* magnesium metagermanate ilmenite, temperature: 300, grain: 20, mass of: Mg, mass: 6.9: Boltzmann equation in r²SCAN+rVV10, with Mg's mass set to 6.9 wave-like tunneling fraction of the lattice thermal conductivity at 300 K from the Boltzmann transport equation in r2SCAN with the mass of one element altered 1.95 %, four-phonon scattering fraction for heat-carrying modes at 300 K from the Boltzmann transport equation with r2SCAN and an altered atomic mass for one element 2.2 %, phonon MFP at 50% κ_L accumulation at 300 K from the r2SCAN BTE with the atomic mass of one element modified 106.3 nm, lattice thermal conductivity along the a axis at 300 K from the Boltzmann transport equation in r2SCAN with the atomic mass of one element changed 24.01 W m-1 K-1, b-axis lattice thermal conductivity at 300 K (BTE, r2SCAN) with the atomic mass of one element changed 24.01 W m-1 K-1, κ_ph ∥ c (300 K, phonon BTE, DFT-r2SCAN, modified mass for one element) 18.81 W m-1 K-1
* intermetallic CaYPt in C2/m: r2SCAN partial DOS of Ca 3d states at E_F per eV and Ca atom 0.51, partial DOS of Y 4d states at E_F per eV and Y atom 1.31, partial DOS of Pt 5d states at E_F per eV and Pt atom 0.11
* intermetallic Pd5Mn in Cmmm: PET-OMat-S (machine-learned potential) (remark: without LO-TO splitting) ω_max(Γ) 205 cm^-1
* Cu2Al6O5(BO3)4 in Cm: r2SCAN ΔH_f -2.71 eV atom⁻¹